Computed values

Calculations on RuZr₁₅ [Pm3̄m, cubic] with DFT-PBEsol yield a volume of the conventional unit cell of 342.9 Å³ and a number of atoms in the cell of 16.
Calculations on GeNa₂Te₄Zn [I4̄, tetragonal] with SCAN+rVV10 yield a volume of the unit cell of 519.0 Å³, a number of atoms in the cell of 16 and a volume per atom of 32.44 Å³.
Calculations on Ta₃V [Fm3̄m, cubic] with DFT-PBEsol yield a cell volume of 265.3 Å³, a number of atoms in the cell of 16 and a volume per atom of 16.58 Å³.
Calculations on HgS₂Zr [C2/m, monoclinic] with r2SCAN+rVV10 yield a cell volume (Z = 4) of 400.0 Å³ and a volume per atom of 25.00 Å³.
With DFT-r2SCAN, we obtain for Au₅InMg₄ [P4/mmm, tetragonal] a cell volume (Z = 1) of 180.3 Å³ and a volume per atom of 18.03 Å³.
Calculations on GeTeY [P3̄m1, trigonal] with vdW-DF3-opt2 yield a unit cell volume (6 atoms) of 169.4 Å³.
Calculations on A15 vanadium-gallium with DFT-HSE06 yield a unit cell volume of 106.2 Å³, a number of formula units Z of 2 and a volume per atom of 13.28 Å³.
Calculations on cubic strontium fluoride with PBE+D2 yield a volume of the unit cell (12 atoms) of 194.2 Å³.